SrMg2Ti2O7 (space group P1, triclinic), Cm order with 67% unlike pairs | SevenNet-0 (machine-learned potential) | energy relative to the Imm2 order: 103.7 meV/atom